Calculations on orthorhombic FeOCl (No. 59) with r²SCAN+U+rVV10 yield a volume of the unit cell (6 atoms) of 98.46 Å³. With r²SCAN+rVV10, we obtain for rhombohedral ScBiS₂ (No. 166) a volume of the unit cell (hexagonal axes, Z = 3) of 292.4 Å³. With PET-OMat-S (machine-learned potential), we obtain for Al2GaP2As (P3m1) a volume of the unit cell (6 atoms) of 130.4 Å³. With PBEsol, we obtain for cubic Ir₄ScLa (No. 216) a cell volume V of 422.4 Å³, a number of atoms in the cell of 24 and a volume per atom of 17.60 Å³. Calculations on Hf2CoIn (P4/mmm) with r2SCAN yield a unit cell volume (4 atoms) of 74.80 Å³ and a volume per atom of 18.70 Å³. With r²SCAN+rVV10, we obtain for monoclinic Ba₄NTe (No. 15) a volume of the conventional unit cell (24 atoms) of 1097 Å³. Calculations on cubic ScLa₃O₆ (No. 206) with r2SCAN yield a unit cell volume (80 atoms) of 1331 Å³ and a volume per atom of 16.64 Å³. With r2SCAN, we obtain for NbMoN (P4/nmm) a volume of the unit cell of 74.58 Å³, a number of formula units Z of 2 and a volume per atom of 12.43 Å³. With PBE, we obtain for rock-salt ScN a cell volume V (Z = 4) of 92.23 Å³. With PBEsol, we obtain for hcp Ag (P63/mmc) a volume of the unit cell (2 atoms) of 33.41 Å³. With r2SCAN, we obtain for monoclinic Ag₂Au₇Cu (No. 5) a volume of the unit cell (20 atoms) of 338.8 Å³. With r2SCAN, we obtain for CaPd3Tl2 (P6mm) a cell volume V of 128.6 Å³, a number of atoms in the cell of 6 and a volume per atom of 21.44 Å³.